Computed values

* zinc cyanamide (ZnCN₂) [C2]: DFT-HSE06 lattice constant a 8.950 Å, lattice constant c 5.367 Å
* Ga₄Fe₂Sc [I4/mmm], at 4 GPa: DFT-PBEsol lattice constant a 6.238 Å, lattice constant c 4.923 Å, density 7.551 g/cm³, mean distance to the nearest neighbour 2.508 Å, shortest distance from Fe to its first shell of neighbours 2.461 Å, longest distance from Fe to its first shell of neighbours 2.564 Å